Formula; Symmetry; Case; experimental value; Method; Result
trigonal Cu3Zr5Te12; P-3m1; -; -; PBEsol; "crystallographic density Dx 6.74 g/cm3; N(EF) 0.38 per eV per atom"
wurtzite boron monophosphide; -; +2% isotropic strain within the (0001) plane; -; r2SCAN+D3(BJ); lowest optical phonon frequency at Γ (imaginary shown as negative) 221.7 cm⁻¹
zinc-blende carborundum; -; +1% isotropic strain within the (110) plane; unstrained SiC (cubic, F-43m): band gap 2.39 eV (300 K); LDA; theoretical energy gap 1.23 eV
orthorhombic LaRe4Si2; Cmmm; -; -; r2SCAN; "crystallographic density Dx 12.77 g/cm3; N(EF) 0.56 per eV per atom"